Computed values

| crystal | symmetry | functional | computed bandgap energy [eV] |
|---|---|---|---|
| BaRh2(P2O7)2 | P-1 | GW (G0W0@r2SCAN) | 4.27 |